Simulation summary

DFT (r2SCAN) run on BaLaCuO4 in I4mm (remark: doubtful: two programs disagree under PBEsol) finished: longest Cu bond length in the first coordination shell = 2.281 angstrom